First-principles data

Task: estimate the PBEsol result for Al₂AsIr₂O₆SbSr₄ (space group No. 99).
Answer: total spin moment 0.00 μB per formula unit

Q: What does r2SCAN give for AsTe₂Zn₃ (space group No. 36)?
A: The total magnetic moment is 0.00 μB per formula unit.